C7H3F2N (No. 11), at 3 GPa by HSE06+D3(BJ) → lowest ω_opt(Γ) (< 0 if imaginary) 43.45 cm-1
CoGeNb2O8 (No. 12) by r²SCAN+U (remark: without LO-TO splitting) → highest optical phonon frequency at Γ 832 cm-1
beta-strontium imide, hole carriers by r²SCAN + spin-orbit coupling → thermopower S with 1e+18 carriers/cm³ at 900 K 760 μV/K, thermopower S with 1e+19 carriers/cm³ at 900 K 562 μV/K, thermopower S with 1e+20 carriers/cm³ at 900 K 367 μV/K, thermopower S with 1e+21 carriers/cm³ at 900 K 190 μV/K
Mg4In2N (No. 141) by r²SCAN → intrinsic resistivity at 300 K 12.0 micro-ohm cm
NiCr2V3(PO4)6 (No. 1) by r²SCAN+U → magnetic moment 0.03 μB/atom
CsHHfF6 (P1) by GGA-PBEsol → lowest ω_opt(Γ) (< 0 if imaginary) 25.48 cm-1, mean clamped-ion dielectric constant 1.994, directionally averaged long-wavelength refractive index 1.412
LiSeAsS (No. 8), +1% biaxial strain in the (100) plane, other dimensions held by MN12-SX → photon energy at which the absorption coefficient reaches 10 μm⁻¹ 1.084 eV, optical reflectance for 589 nm light 34.42 %, n at 589 nm 2.768, absorption index k at 589 nm 1.639, n at 193 nm 2.059, absorption index k at 193 nm 1.339
Mg2Ru5SnSi2 (No. 127) by r²SCAN → number of electrons in occupied 4d states per Ru atom 7.7, mean energy of the filled ruthenium 4d states measured from the Fermi level -2.19 eV, number of electrons in occupied 5s states per Sn atom 1.2, mean energy of the filled tin 5s states measured from the Fermi level -8.29 eV, number of electrons in occupied 5p states per Sn atom 2.7, mean energy of the filled tin 5p states measured from the Fermi level -3.68 eV
RuAl (110) on ZrO2 (001) (baddeleyite type) by r²SCAN+rVV10 (remark: this method failed a lab check: a work of adhesion's change between two substrates) → interfacial work of separation 1.87 J/m2, work of adhesion W_ad (at most 2γ_metal) 1.87 J/m2, Young's contact angle 108 degrees
PtV2Te6 (No. 12) by r²SCAN+rVV10 → number of electrons in occupied 5d states per Pt atom 8.9, mean energy of the filled platinum 5d states measured from the Fermi level -3.96 eV, number of electrons in occupied 3d states per V atom 3.9, mean energy of the filled vanadium 3d states measured from the Fermi level -1.45 eV, number of electrons in occupied 5s states per Te atom 1.9, mean energy of the filled tellurium 5s states measured from the Fermi level -11.24 eV
sinoite (disilicon dinitride oxide) by r²SCAN → self-trapped electron level depth 3.23 eV, energy gain on self-trapping of an excess electron 0.17 eV, self-trapping energy of a metal- or metalloid-centered electron polaron 0.00 eV
BaSr3O4 (No. 221), (210)-oriented surface, top layer BaSrO2, then Sr2O2, from the bulk band edges by HSE → surface electron affinity -0.04 eV
Mn3N (No. 182) by r²SCAN+rVV10 → highest magnetic moment on any atom 3.05 μ_B, magnetisation μ_0M 0.00 T, modulus of the electron spin polarization P(E_F) 0.00 %, energy of the lowest non-ferromagnetic order relative to the ferromagnetic state -96 meV per magnetic atom
double perovskite barium indium tantalate, potassium on the barium site by DD-RSH-CAM → ε(+/0) − E_v 1.11 eV, E_c − ε(+/0) 6.04 eV, ε(0/-) − E_v 1.37 eV, E_c − ε(0/-) 5.78 eV
BeAl2SiN4 (No. 121) by r²SCAN → highest polar longitudinal optical phonon frequency 1013 cm-1
Ga2Te5 (Cc) by r²SCAN+rVV10 → hull distance 8 meV atom⁻¹, cohesive energy E_c 2.93 eV per atom, D_calc 5.70 g/cm³, heat of formation with spin-orbit effects included -0.274 eV per atom; vs expt.: Ga2Te5 (tetragonal, I4/m): density 5.85 g/cm³